| compound | space group | case | method | ΔE$_f$ [eV per atom] |
|---|---|---|---|---|
| monoclinic Sc$_6$AuP$_2$Se$_3$ | C2/m | - | r²SCAN | -1.63 |
| Sc5Ru4Al | P4/mmm | - | r²SCAN | -0.59 |
| monoclinic Y$_2$MoN$_3$ | Pm | - | r²SCAN | -1.47 |
| LuSbI6 | C2 | - | PBEsol+D3(BJ) | -1.51 |
| tetragonal NaAgHgSiTe$_4$ | I$\bar{4}$ | - | HSE | -0.38 |
| rhombohedral Pt$_3$IrS$_8$ | R$\bar{3}$m | - | r²SCAN+rVV10 | -0.40 |
| orthorhombic Ba$_2$MgP$_2$ | Cmc2$_1$ | - | r²SCAN | -1.20 |
| Mg6NPSb2 | Fm-3m | - | SevenNet-l3i5 (machine-learned potential) | -0.54 |
| Ta2NbMo | F-43m | - | r²SCAN | -0.05 |
| hexagonal Y$_6$NiIn$_2$ | P$\bar{6}$2m | - | r²SCAN | -0.42 |
| monoclinic FeRuN$_4$ | P2/m | SL with (m, n) = (1, 1) | PET-OMat-S (machine-learned potential) | 0.21 |
| orthorhombic LaBiSb | Cmcm | - | r²SCAN+rVV10 | -0.93 |